{"compound": "Bi₆PSbSi₄Zn₄", "space_group": "P1, #1", "method": "SG4", "E_form [eV/atom]": 0.2}